First-principles data

## Heusler Pd₂HfAl [Fm3̄m, No. 225]
r2SCAN meta-GGA results
volume of the conventional unit cell (Z = 4): 260.5 Å³
volume per atom: 16.28 Å³

## monoclinic EuBe₂Si₂O₇ [C2, No. 5]
r2SCAN meta-GGA results
volume of the conventional unit cell: 256.3 Å³
number of formula units Z: 2

## monoclinic Na₂PbGeTe₃Se [Cm, No. 8]
r2SCAN+rVV10 results
volume of the conventional unit cell: 470.2 Å³
number of atoms in the cell: 16

## rhombohedral Pt₂Se₃ [R3̄m, No. 166]
r2SCAN+rVV10 results
volume of the conventional unit cell (hexagonal axes): 610.0 Å³
number of atoms in the cell: 30

## double perovskite Ba₂LuSbO₆
r2SCAN meta-GGA results
volume of the conventional unit cell: 585.2 Å³
number of atoms in the cell: 40

## tetragonal Ba₂HfS₄ [I4/mmm, No. 139]
r2SCAN+rVV10 results
volume of the conventional unit cell: 381.5 Å³
number of atoms in the cell: 14

## rhombohedral Be₂(BO₃)Br [R32, No. 155]
r2SCAN+rVV10 results
volume of the conventional unit cell (hexagonal axes, 21 atoms): 279.5 Å³
volume per atom: 13.31 Å³

## rhombohedral AgBiS₂ [R3̄m, No. 166]
PBE+D3(BJ) results
volume of the conventional unit cell (hexagonal axes): 261.6 Å³
number of atoms in the cell: 12
volume per atom: 21.80 Å³

## SrIr3Al2 [P6/mmm]
DFT (PBEsol) results
volume of the conventional unit cell (Z = 1): 104.5 Å³

## tetragonal Tl₅Se₂Cl [I4/mcm, No. 140]
r2SCAN+rVV10 results
volume of the conventional unit cell (Z = 4): 931.8 Å³

## orthorhombic AgHgSI [Pmma, No. 51]
PET-OMat-S (machine-learned potential) results
volume of the conventional unit cell: 494.9 Å³
number of atoms in the cell: 16

## tetragonal Ra₂ScNbO₆ [P4mm, No. 99]
r2SCAN meta-GGA results
volume of the conventional unit cell: 146.1 Å³
number of atoms in the cell: 10